As measured, InAs (F-43m) has a density of 5672 kg/m³ (cubic -43m) and a cohesive energy of 3.1 eV per atom (298 K). With r²SCAN+rVV10, we obtain for indium(III) arsenide a mass per unit volume of 5.60 g/cm3, an energy relative to competing phases of -274 meV/atom and a cohesive energy of 3.21 eV per atom.
Calculations on Pd2ZnTl (I4/mcm) with r²SCAN yield a mass per unit volume of 12.12 g/cm3, a cohesive energy of 3.21 eV per atom and a Fermi-level density of states of 0.346 per eV per atom.
With r²SCAN+rVV10, we obtain for BaPd<sub>3</sub>O<sub>6</sub> (C2/m) a mass per unit volume of 6.05 g/cm3 and a cohesive energy of 4.28 eV per atom.
Experimentally, Tl2HfCl6 (Fm-3m) has a density of 5.25 g/cm³. With r²SCAN+rVV10, we obtain for thallium hafnium chloride (Fm-3m) a mass per unit volume of 5.49 g/cm3 and a cohesive energy of 3.98 eV per atom.
Calculations on Cs<sub>2</sub>CuPdF<sub>6</sub> (I4/mmm) with r²SCAN+rVV10 yield a mass per unit volume of 5.79 g/cm3 and a cohesive energy of 3.82 eV per atom.
With r²SCAN, we obtain for YbRu<sub>2</sub>As<sub>2</sub> (I4/mmm) a mass per unit volume of 9.89 g/cm3, an energy relative to competing phases of -65 meV/atom, a cohesive energy of 4.83 eV per atom and a Fermi-level density of states of 0.45 per eV per atom.
Calculations on LaIrGe<sub>3</sub> (I4mm) with GGA-PBE yield a mass per unit volume of 8.95 g/cm3, an energy relative to competing phases of -73 meV/atom, a cohesive energy of 5.27 eV per atom and a Fermi-level density of states of 0.31 per eV per atom.
Calculations on cubic potassium hexabromotellurate with r²SCAN+rVV10 yield a mass per unit volume of 3.80 g/cm3, an energy relative to competing phases of 23 meV/atom and a cohesive energy of 2.60 eV per atom.
Experiment gives LiAlO2 (γ, P41212) a density of 2.55 g/cm³. With r²SCAN, we obtain for lithium aluminum oxide (I-42d) a mass per unit volume of 2.72 g/cm3, an energy relative to competing phases of 30 meV/atom and a cohesive energy of 5.65 eV per atom.
Measurements on Te4O9 (R-3) find a density of 5.9 g/cm³ (single crystal). With r²SCAN+D4, we obtain for Te4O9 (R-3) a mass per unit volume of 5.92 g/cm3 and an energy relative to competing phases of -6 meV/atom.
In experiments on Na (Im-3m), the density is 0.97 g/cm³ (bcc). With GGA-PBEsol, we obtain for sodium (Im-3m) (started as bcc) a mass per unit volume of 1.076 g/cm3.
Calculations on Ba<sub>2</sub>BiTaO<sub>6</sub> (R-3) with r²SCAN+rVV10 yield a mass per unit volume of 8.09 g/cm3, an energy relative to competing phases of 6 meV/atom and a cohesive energy of 6.08 eV per atom.
With r²SCAN, we obtain for Zr<sub>2</sub>Pt<sub>3</sub>Zn (R-3m) a mass per unit volume of 13.52 g/cm3, a cohesive energy of 5.84 eV per atom and a Fermi-level density of states of 0.57 per eV per atom.
With r²SCAN, we obtain for KNdGeS<sub>4</sub> (P2<sub>1</sub>) a mass per unit volume of 3.43 g/cm3 and an energy relative to competing phases of -35 meV/atom.
Calculations on Ba<sub>4</sub>SnS<sub>5</sub> (I4) with r²SCAN+rVV10 yield a mass per unit volume of 4.39 g/cm3, an energy relative to competing phases of 41 meV/atom and a cohesive energy of 4.82 eV per atom.
Calculations on La<sub>2</sub>Ti<sub>2</sub>Ge<sub>2</sub>O<sub>11</sub> (Cm) with r²SCAN yield a mass per unit volume of 5.83 g/cm3, an energy relative to competing phases of 55 meV/atom and a cohesive energy of 6.25 eV per atom.
Measurements on BaTiO3 (P4mm) find a density of 6.02 g/cm³ (tetragonal, calculated from crystal structure). Calculations on tetragonal BTO (P4mm) with r²SCAN yield a mass per unit volume of 5.97 g/cm3, an energy relative to competing phases of -39 meV/atom and a cohesive energy of 6.46 eV per atom.
Calculations on BaPdPb<sub>3</sub> (I4mm) with r²SCAN yield a mass per unit volume of 9.56 g/cm3, a cohesive energy of 3.48 eV per atom and a Fermi-level density of states of 0.35 per eV per atom.
With GGA-PBEsol, we obtain for SmNiGe (P4/nmm) a mass per unit volume of 8.34 g/cm3 and a Fermi-level density of states of 1.10 per eV per atom.
Calculations on Bi<sub>2</sub>ICl (C2/m) with r²SCAN+rVV10 yield a mass per unit volume of 6.81 g/cm3, an energy relative to competing phases of 19 meV/atom and a cohesive energy of 2.50 eV per atom.
Calculations on zinc tetrafluoroberyllate (I4<sub>1</sub>/a) with r²SCAN+rVV10 yield a mass per unit volume of 4.51 g/cm3, an energy relative to competing phases of 58 meV/atom and a cohesive energy of 4.53 eV per atom.
Experiment gives CdGa2S4 (I-4) a density of 4.03 g/cm³ (defect chalcopyrite). Calculations on defect chalcopyrite cadmium thiogallate with r²SCAN+rVV10 yield a mass per unit volume of 4.03 g/cm3, an energy relative to competing phases of -30 meV/atom and a cohesive energy of 3.66 eV per atom.
Calculations on Be<sub>3</sub>ZnPo<sub>4</sub> (R3m) with r²SCAN yield a mass per unit volume of 7.17 g/cm3, an energy relative to competing phases of 19 meV/atom and a cohesive energy of 2.85 eV per atom.
When NaAl(PO4)F (C2/c) is measured, the density is 3.29 g/cm³ (lacroixite, monoclinic). With r²SCAN, we obtain for NaAl(PO<sub>4</sub>)F (C2/c) a mass per unit volume of 3.32 g/cm3, an energy relative to competing phases of -22 meV/atom and a cohesive energy of 5.48 eV per atom.
With r²SCAN+rVV10, we obtain for BaIn<sub>2</sub>SiS<sub>6</sub> (P1) a mass per unit volume of 3.91 g/cm3, an energy relative to competing phases of 10 meV/atom and a cohesive energy of 4.25 eV per atom.
Calculations on Rh2Pt7B (R3m) with r²SCAN yield a mass per unit volume of 18.55 g/cm3, a cohesive energy of 5.78 eV per atom and a Fermi-level density of states of 1.47 per eV per atom.
With r²SCAN, we obtain for Ra<sub>2</sub>Nb<sub>2</sub>O<sub>7</sub> (Cmc2<sub>1</sub>) a mass per unit volume of 7.08 g/cm3 and an energy relative to competing phases of 14 meV/atom.
With r²SCAN, we obtain for CuTlIn<sub>2</sub>Ga (P4/nmm) (no spin) a mass per unit volume of 8.19 g/cm3, a cohesive energy of 2.73 eV per atom and a Fermi-level density of states of 0.354 per eV per atom.
Calculations on Rb<sub>2</sub>GeTeO<sub>6</sub> (P-31c) with r²SCAN+rVV10 yield a mass per unit volume of 5.12 g/cm3, an energy relative to competing phases of 20 meV/atom and a cohesive energy of 4.20 eV per atom.
In experiments on NiMnO3 (R-3), a = 4.905 Å (ilmenite, 298 K). With GGA-PBEsol, we obtain for ilmenite-type NiMnO<sub>3</sub> a mass per unit volume of 5.949 g/cm3, an average nearest-neighbor distance ⟨d<sub>NN</sub>⟩ of 1.876 angstrom, an a-axis lattice constant of 4.839 angstrom, a unit-cell parameter c of 13.35 angstrom and an average distance from the Ni site to its 6 nearest neighbors of 2.003 angstrom.
With r²SCAN, we obtain for ThFeGe (I4<sub>1</sub>md) a mass per unit volume of 9.45 g/cm3, an energy relative to competing phases of 185 meV/atom, a cohesive energy of 5.25 eV per atom and a Fermi-level density of states of 0.59 per eV per atom.
With GGA-PBE, we obtain for WRuP (Pnma) a mass per unit volume of 12.79 g/cm3, an energy relative to competing phases of 21 meV/atom, a cohesive energy of 6.57 eV per atom and a Fermi-level density of states of 0.76 per eV per atom.